FeSeO<sub>4</sub>F (#2) (absolute temperature 600 K) was studied in r²SCAN+U, where its lattice thermal conductivity within one 100 nm grain (a) equals 1.7 W/(m K), its lattice thermal conductivity within one 100 nm grain (b) equals 1.6 W/(m K) and its lattice thermal conductivity within one 100 nm grain (c) equals 1.8 W/(m K).
TiP<sub>2</sub>Se<sub>6</sub> (#146) (absolute temperature 300 K) was studied in r²SCAN+rVV10, where its lattice thermal conductivity within one 100 nm grain (a) equals 3.2 W/(m K), its lattice thermal conductivity within one 100 nm grain (b) equals 3.2 W/(m K) and its lattice thermal conductivity within one 100 nm grain (c) equals 0.61 W/(m K).